Computed values

Tl4Ce3InSe8 [R-3m]; r2SCAN+rVV10; Bader volume averaged over Tl sites: 31.4 Å³; Bader volume averaged over Ce sites: 21.2 Å³; Bader volume averaged over In sites: 18.5 Å³; Bader volume averaged over Se sites: 34.0 Å³